r²SCAN run on IrSi3P2 (P1) (remark: signs depend on the cell's orientation) finished: Pockels coefficient r52 = 0.33 pm/V, Pockels coefficient r62 = -0.30 pm/V, Pockels coefficient r41 = 0.22 pm/V, Pockels coefficient r63 = 0.21 pm/V, Pockels coefficient r22 = -0.19 pm/V, Pockels coefficient r21 = -0.15 pm/V